At the r2SCAN+rVV10 level, IrVO<sub>4</sub> (No. 9) shows a volume of the conventional unit cell of 246.2 Å³ and a number of atoms in the cell of 24.